Computed values

- SrCaY2Au4Zn4 in C2/m, +2.4% biaxial strain in the (001) plane, other dimensions held: HISS (remark: doubtful: the average over energy may be far from the value at the Fermi level itself, and can even change the other way) D(E) averaged from about 0.4 eV below to about 0.4 eV above EF 0.513 states/eV per atom
- RhSn4 in No. 152, +2% biaxial strain parallel to (11-20), zero out-of-plane strain: HSE D(E) averaged from about 0.4 eV below to about 0.4 eV above EF 0.256 states/eV per atom, elastic strain energy 10.79 meV per atom, mean in-plane stress σ∥ (positive = tensile) 3.573 GPa
- La3Y2Se6 in No. 12, S substituting for Se (S_{Se}) (next to 3 Y), 1 of 18 replaced: SG4 D(E) averaged from about 0.4 eV below to about 0.4 eV above EF 0.344 states/eV per atom
- YPt2Ge in No. 62, Al substituting for Ge (Al_{Ge}), 1 of 8 replaced: HSEsol D(E) averaged from about 0.4 eV below to about 0.4 eV above EF 0.272 states/eV per atom
- TaWV2C4 in No. 10, Mo substituting for W (Mo_{W}), 1 of 4 replaced: r²SCAN D(E) averaged from about 0.4 eV below to about 0.4 eV above EF 0.469 states/eV per atom
- NbNi2 in No. 194: optB88-vdW D(E) averaged from about 0.4 eV below to about 0.4 eV above EF 1.363 states/eV per atom
- PrNiO3 in No. 167: PBEsol+U (remark: doubtful: the run may have ended in a false, metastable or unconverged electronic or spin state) D(E) averaged from about 0.4 eV below to about 0.4 eV above EF 0.610 states/eV per atom, spin polarization near the Fermi level 99.99 %, highest spin moment of any atom 1.557 Bohr magnetons
- W2V2S5Te3 in No. 6: OFR2 D(E) averaged from about 0.4 eV below to about 0.4 eV above EF 0.536 states/eV per atom